First-principles data

| Compound | Space group | Method | Remark | Result |
|---|---|---|---|---|
| AlMoCo6 | P-6m2 | SevenNet-l3i5 (machine-learned potential) | - | unit cell volume 91.58 Å³; number of atoms in the cell 8 |
| VCrP8 | C2 | PBEsol | - | unit cell volume 299.3 Å³; number of atoms in the cell 20 |
| CaAu4As2 | R-3m | PBEsol | - | unit cell volume (hexagonal axes) 404.0 Å³; number of atoms in the cell 21 |
| Zr2FeSi2 | P4/mbm | PET-OMat-S (machine-learned potential) | - | unit cell volume 162.9 Å³; number of atoms in the cell 10 |
| CaY5Ru4 | P4/mmm | r2SCAN | - | unit cell volume 229.6 Å³; number of formula units Z 1 |
| VPt2Al | Fm-3m | PET-OMat-S (machine-learned potential) | - | unit cell volume (Z = 4) 238.0 Å³; volume per atom 14.88 Å³ |
| calcium nitride fluoride | P-3m1 | SevenNet-0 (machine-learned potential) | - | unit cell volume (Z = 1) 64.31 Å³ |
| V2Cu3Ir3 | P-6m2 | PBEsol | - | unit cell volume 102.6 Å³; number of formula units Z 1; volume per atom 12.83 Å³ |
| In2GeS | I-42d | PBEsol | - | unit cell volume 439.2 Å³; number of atoms in the cell 16 |
| Ag8SnSe6 | Pmn21 | PET-MAD-S 1.6 (machine-learned potential) | - | unit cell volume (30 atoms) 699.3 Å³ |
| MgGeZn3O5 | Imm2 | HSE06 | - | unit cell volume 254.4 Å³; number of atoms in the cell 20; volume per atom 12.72 Å³ |
| L12 Ni3Sn | - | HSE06 | - | unit cell volume (Z = 1) 50.00 Å³; volume per atom 12.50 Å³ |
| BaCuF6 | R-3m | PBEsol | - | unit cell volume (hexagonal axes, 24 atoms) 326.8 Å³ |
| ZnNiF6 | R-3 | r2SCAN+U | - | unit cell volume (hexagonal axes) 265.2 Å³; number of formula units Z 3 |
| TaWAu | P4/nmm | EAM (force field) | doubtful: it relaxed to a cell whose proportions differ from the given one's by over 8% | unit cell volume 104.0 Å³; number of atoms in the cell 6 |
| K2CuC2O6 | Fdd2 | PBEsol | - | unit cell volume (88 atoms) 1238 Å³; volume per atom 14.07 Å³ |
| In2SnPb | F222 | HSE06 | - | unit cell volume (Z = 4) 449.2 Å³ |
| chalcopyrite CuInSe2 | I-42d | PBEsol | - | unit cell volume (16 atoms) 386.1 Å³ |
| Al3AsSeS2 | Cm | r2SCAN+rVV10 | - | unit cell volume (14 atoms) 289.9 Å³ |
| Pd3Ni3Ag2AuIn6 | R3 | PET-OMat-S (machine-learned potential) | - | unit cell volume (hexagonal axes) 840.8 Å³; number of atoms in the cell 45 |
| Li4Au2SnPb | R3m | PET-OMAD-S (machine-learned potential) | - | unit cell volume (hexagonal axes, 24 atoms) 415.8 Å³ |
| CaPt2ZnGe | P4/nmm | r2SCAN | - | unit cell volume (10 atoms) 184.6 Å³ |
| Sr2MgSb2 | Cmc21 | r2SCAN | - | unit cell volume 686.0 Å³; number of atoms in the cell 20 |
| double perovskite Rb2AgSbBr6 | - | SevenNet-l3i5 (machine-learned potential) | - | unit cell volume (Z = 4) 1440 Å³; volume per atom 36.01 Å³ |
| Rb2TeBr3Cl3 | Cm | LDA | - | unit cell volume (Z = 2) 535.6 Å³ |
| YCuC | P42/mmc | r2SCAN | - | unit cell volume 94.78 Å³; number of atoms in the cell 6; volume per atom 15.80 Å³ |
| CoCu | Cmme | PET-OMat-S (machine-learned potential) | - | unit cell volume 91.50 Å³; number of atoms in the cell 8; volume per atom 11.44 Å³ |
| TaTiSi | P4/mbm | AM05 | - | unit cell volume (Z = 4) 184.5 Å³ |
| Ba2HgAsBi | Cmc21 | SevenNet-l3i5+D3(BJ) (machine-learned potential) | - | unit cell volume 693.1 Å³; number of atoms in the cell 20; volume per atom 34.66 Å³ |
| W2TiMoTe8 | P3m1 | rev-vdW-DF2 | - | unit cell volume 312.1 Å³; number of atoms in the cell 12 |
| CsCl-type TaMo | - | HSE12s | - | unit cell volume 32.94 Å³; number of atoms in the cell 2; volume per atom 16.47 Å³ |
| Zr5SiSb3 | P63/mcm | MACE-MPA-0 (machine-learned potential) | - | unit cell volume (Z = 2) 379.5 Å³ |